First-principles data

PET-OMAD-S (machine-learned potential) run on Mg2SnPbS2Se2 (Cm), +2% axial strain along [001] at fixed cross-section finished: energy relative to the unstrained structure = 2.348 meV/atom, uniaxial stress (tension positive) = 1.662 GPa
GGA-PBEsol run on In2GaAlSb4 (Amm2), +1% biaxial strain in (001), no Poisson relaxation finished: energy relative to the unstrained structure = 1.979 meV/atom, average in-plane stress (σ_xx + σ_yy)/2 (tensile > 0) = 1.010 GPa
GGA-PBEsol run on MgHg5Se4Te2 (P3m1), (0001) biaxial strain, ε = +1% finished: energy relative to the unstrained structure = 1.464 meV/atom, average in-plane stress (σ_xx + σ_yy)/2 (tensile > 0) = 0.770 GPa
MACE-MPA-0 (machine-learned potential) run on rhombohedral BiAlO3, +2% biaxial strain in (10-10), no Poisson relaxation finished: energy relative to the unstrained structure = 7.291 meV/atom, average in-plane stress (σ_xx + σ_yy)/2 (tensile > 0) = 4.761 GPa
GGA-PBEsol run on La2AsN (P4/mmm), uniaxial strain ε = +1.2% along [110] finished: energy relative to the unstrained structure = 1.753 meV/atom, uniaxial stress (tension positive) = 1.991 GPa
Stillinger-Weber (force field) run on Hg4Zn2S3Se3 (P3m1), -2.25% biaxial strain in the (0001) plane finished: energy relative to the unstrained structure = 8.887 meV/atom, average in-plane stress (σ_xx + σ_yy)/2 (tensile > 0) = -2.526 GPa
r2SCAN+D3(BJ)-ATM run on Rb2TeSeS4 (P1), +1.2% uniaxial strain along [001] finished: energy relative to the unstrained structure = 0.183 meV/atom, uniaxial stress (tension positive) = 0.169 GPa
r2SCAN+rVV10 run on KBrCl2 (R-3m), +4.5% shear, axes [1-100] and [0001] finished: energy relative to the unstrained structure = -0.288 meV/atom, shear stress = -0.051 GPa
GGA-PBEsol run on Sr2ZnTe2F2 (P-4m2), (100) biaxial strain, ε = +1.2% finished: energy relative to the unstrained structure = 2.064 meV/atom, average in-plane stress (σ_xx + σ_yy)/2 (tensile > 0) = 1.166 GPa
EAM (force field) run on Na (Im-3m), -2.25% biaxial strain in the (111) plane finished: energy relative to the unstrained structure = 2.073 meV/atom, average in-plane stress (σ_xx + σ_yy)/2 (tensile > 0) = -0.381 GPa
MACE-MPA-0 (machine-learned potential) run on YbCo2Ga2 (I4/mmm), (001) biaxial strain, ε = -1% finished: energy relative to the unstrained structure = 1.159 meV/atom, average in-plane stress (σ_xx + σ_yy)/2 (tensile > 0) = -1.132 GPa
r²SCAN run on NaLuPo2 (R-3m), +2.4% uniaxial strain along [11-20], other dimensions held finished: energy relative to the unstrained structure = 3.689 meV/atom, uniaxial stress (tension positive) = 1.455 GPa
rigid-ion Morse (force field) run on tetragonal rutile SnO2, +3% biaxial strain in (100), no Poisson relaxation finished: energy relative to the unstrained structure = 30.86 meV/atom, average in-plane stress (σ_xx + σ_yy)/2 (tensile > 0) = 12.85 GPa
LDA run on RbLi2BiBr3Cl3 (P1), (100) biaxial strain, ε = -1% finished: energy relative to the unstrained structure = 0.530 meV/atom, average in-plane stress (σ_xx + σ_yy)/2 (tensile > 0) = -0.296 GPa
LDA run on MgHgS2 (Cm), (001) biaxial strain, ε = +2% finished: energy relative to the unstrained structure = 3.345 meV/atom, average in-plane stress (σ_xx + σ_yy)/2 (tensile > 0) = 1.145 GPa
LDA run on diamond (C), (110) biaxial strain, ε = +3% finished: energy relative to the unstrained structure = 37.72 meV/atom, average in-plane stress (σ_xx + σ_yy)/2 (tensile > 0) = 34.42 GPa
PET-OMat-S (machine-learned potential) run on MnCo5Ga2 (I4/mmm), (110) biaxial strain, ε = -2% finished: energy relative to the unstrained structure = 4.941 meV/atom, average in-plane stress (σ_xx + σ_yy)/2 (tensile > 0) = -3.207 GPa
GGA-PBEsol run on γ-CsPbI3 (Pnma), (001) biaxial strain, ε = +0.5% finished: energy relative to the unstrained structure = 0.159 meV/atom, average in-plane stress (σ_xx + σ_yy)/2 (tensile > 0) = 0.114 GPa
PET-OMat-S (machine-learned potential) run on Na3GaI4 (I4/mmm), uniaxial strain ε = +3% along [110] finished: energy relative to the unstrained structure = 1.785 meV/atom, uniaxial stress (tension positive) = 0.530 GPa
LDA run on Sn4GeTe5 (I4), +3.38% shear, axes [100] and [001] finished: energy relative to the unstrained structure = 1.687 meV/atom, shear stress = 0.549 GPa
GFN1-xTB (tight binding) run on Ga4P3As (P3m1), (11-20) biaxial strain, ε = +1% finished: energy relative to the unstrained structure = 1.892 meV/atom, average in-plane stress (σ_xx + σ_yy)/2 (tensile > 0) = 1.323 GPa
GGA-PBEsol run on 4H-ZnS (P63mc), +2.4% axial strain along [11-20] at fixed cross-section finished: energy relative to the unstrained structure = 4.271 meV/atom, uniaxial stress (tension positive) = 2.918 GPa
r²SCAN run on Ti5Te4 (I4/m), -2% uniaxial strain along [110] finished: energy relative to the unstrained structure = 2.804 meV/atom, uniaxial stress (tension positive) = -2.058 GPa
SevenNet-0 (machine-learned potential) run on rock-salt PbTe (Fm-3m), +2.4% uniaxial strain along [111] finished: energy relative to the unstrained structure = 2.144 meV/atom, uniaxial stress (tension positive) = 0.826 GPa
r²SCAN run on CaGeO3 perovskite (Pnma), (100) biaxial strain, ε = -2.25% finished: energy relative to the unstrained structure = 13.78 meV/atom, average in-plane stress (σ_xx + σ_yy)/2 (tensile > 0) = -9.769 GPa
HISS run on AsTe2 (C2/m), +3% shear, axes [001] and [010] (remark: doubtful: this method may have relaxed the cell to another structure than the given one) finished: energy relative to the unstrained structure = -9.042 meV/atom, shear stress = -0.059 GPa
LDA run on β-InSe, uniaxial strain ε = -2% along [0001] finished: energy relative to the unstrained structure = 1.680 meV/atom, uniaxial stress (tension positive) = -0.957 GPa
r²SCAN run on La2YScO6 (P21/c), +0.8% biaxial strain in the (001) plane finished: energy relative to the unstrained structure = 1.438 meV/atom, average in-plane stress (σ_xx + σ_yy)/2 (tensile > 0) = 2.200 GPa
r2SCAN+D3(BJ)-ATM run on C16H4Cl4N4 (P-1), (010) biaxial strain, ε = +0.5% finished: energy relative to the unstrained structure = 0.015 meV/atom, average in-plane stress (σ_xx + σ_yy)/2 (tensile > 0) = 0.042 GPa
HSE run on Na2NiZnO4 (P2/m), uniaxial strain ε = +1.2% along [100] finished: energy relative to the unstrained structure = 0.945 meV/atom, uniaxial stress (tension positive) = 2.471 GPa
PET-MAD-S 1.6+D3(BJ) (machine-learned potential) run on Zn4S2SeTe (Pm), +0.8% uniaxial strain along [100] finished: energy relative to the unstrained structure = 0.473 meV/atom, uniaxial stress (tension positive) = 0.858 GPa
PET-OMAD-S (machine-learned potential) run on Si3CGe2 (I-4m2), -2.4% uniaxial strain along [110] finished: energy relative to the unstrained structure = 3.306 meV/atom, uniaxial stress (tension positive) = -2.533 GPa